Simulation summary

Crystal & Space group & Method & Reflectance at 450 nm [%] & Reflectance at 550 nm [%] & Reflectance at 633 nm [%] & Reflectance at 650 nm [%] \\
\hline
TiMoS3 & P21/m & r2SCAN & 36 & 33 & 34 & 33 \\
scandium monosulfide (ScS) & No. 194 & r2SCAN & 21 & 43 & 56 & 58 \\
LaRhPdP2 & No. 129 & r2SCAN & 38 & 37 & 46 & 48 \\
Pd7AlP2Te2 & I4/mmm & r2SCAN & 64 & 71 & 69 & 69 \\
ErNiBC & P4/nmm & r2SCAN & 48 & 48 & 50 & 50 \\
Ni2PdSn4 & No. 166 & r2SCAN & 61 & 58 & 56 & 57 \\
ScMgRh & No. 62 & r2SCAN & 52 & 57 & 59 & 59 \\
Y3Cu4P4O2 & No. 139 & r2SCAN & 47 & 39 & 35 & 35 \\
Mo3Rh2Ir3 & No. 71 & r2SCAN & 67 & 70 & 69 & 69 \\
Mg8Ni2In & No. 12 & r2SCAN & 73 & 74 & 72 & 72 \\
Y3AuGa3 & C2/m & r2SCAN & 40 & 47 & 49 & 49 \\
Sc3As2 & No. 62 & r2SCAN & 38 & 33 & 28 & 28 \\
YMnNiSi2 & No. 119 & r2SCAN & 43 & 46 & 46 & 46 \\
Sr3WN3 & P63/m & r2SCAN & 26 & 24 & 22 & 20 \\
Mo2Al13 & No. 2 & r2SCAN & 64 & 61 & 58 & 58 \\
Pt12In3Sn & No. 123 & r2SCAN & 60 & 67 & 64 & 64 \\